First-principles data

r2SCAN+D3(BJ) gives Rb2CdF2Cl2 [I4/mmm, No. 139] a unit cell volume of 325.5 Å³ and a number of atoms in the cell of 14.
DFT (r2SCAN) gives SrCoGa4 [Pmma, No. 51] a unit-cell volume of 220.9 Å³, a number of atoms in the cell of 12 and a volume per atom of 18.41 Å³.
PET-OMat-S (machine-learned potential) gives Cd3SnS2Te2 [P4/mmm, No. 123] a volume of the unit cell of 209.5 Å³ and a number of formula units Z of 1.
optB86b-vdW gives Se [Pm-3m, No. 221] a cell volume (1 atom) of 22.40 Å³.
DFT (PBEsol) gives Mn2CoPt2Pd3 [Amm2, No. 38] a cell volume (16 atoms) of 222.0 Å³ and a volume per atom of 13.88 Å³.
DFT (PBE) predicts that rutile TiO2 has a unit cell volume (Z = 2) of 64.03 Å³ and a volume per atom of 10.67 Å³.
DFT (r2SCAN) predicts that HfZr3C2 [R-3m, No. 166] has a volume of the conventional unit cell (hexagonal axes) of 619.2 Å³, a number of atoms in the cell of 36 and a volume per atom of 17.20 Å³.
DFT (r2SCAN) predicts that Bi25GaO39 [P1] has a volume of the conventional unit cell (65 atoms) of 1073 Å³.
DFT (PBEsol) predicts that CdSn3O4 [P3m1] has a unit cell volume of 145.3 Å³ and a number of atoms in the cell of 8.
DFT (r2SCAN) predicts that Ba2Zn3Se5 [Pca21] has a unit-cell volume (80 atoms) of 2287 Å³.
DFT (r2SCAN) predicts that BeHCl [P212121] has a conventional cell volume (Z = 4) of 168.1 Å³.
DFT (r2SCAN) predicts that Nb5Ag [Cmmm, No. 65] has a conventional cell volume (12 atoms) of 214.1 Å³ and a volume per atom of 17.84 Å³.
MACE-MPA-0 (machine-learned potential) predicts that Pb5Bi2OSe [P4/mmm, No. 123] has a unit-cell volume (Z = 1) of 272.8 Å³.
BEEF-vdW gives SrAgO2 [P4/mmm, No. 123] a volume of the conventional unit cell of 62.70 Å³ and a number of atoms in the cell of 4.
DFT (PBEsol) predicts that SnGeSc2In2Se8 [C222] has a unit cell volume (28 atoms) of 680.8 Å³.
DFT (r2SCAN) gives TiTa3Re2C [Fd-3m] a cell volume V (112 atoms) of 1671 Å³ and a volume per atom of 14.92 Å³.
OFR2 predicts that SnGeSi [Imm2, No. 44] (remark: doubtful: it relaxed to a cell whose proportions differ from the given one's by over 8%) has a cell volume V (6 atoms) of 121.2 Å³.
r2SCAN+U predicts that NaTi2SbO6 [P4mm, No. 99] has a unit cell volume (Z = 1) of 128.0 Å³.
DFT (r2SCAN) predicts that TlPb(CO3)F [P-6m2, No. 187] has a unit cell volume (Z = 1) of 119.6 Å³.
PET-MAD-S 1.6 (machine-learned potential) predicts that LaHfGa2 [Cmmm] has a cell volume (8 atoms) of 176.3 Å³.
r2SCAN+rVV10 gives CsKSiSe3 [C2/m, No. 12] a cell volume V of 793.2 Å³, a number of atoms in the cell of 24 and a volume per atom of 33.05 Å³.
DFT (PBE) predicts that Ca2Cu2I [P-6m2, No. 187] has a unit cell volume of 132.2 Å³ and a number of formula units Z of 1.
r2SCAN+rVV10 gives Ni2Pd7 [Fmmm, No. 69] a unit cell volume of 501.5 Å³, a number of atoms in the cell of 36 and a volume per atom of 13.93 Å³.
DFT (r2SCAN) gives zincblende MgTe a cell volume V of 269.6 Å³, a number of atoms in the cell of 8 and a volume per atom of 33.70 Å³.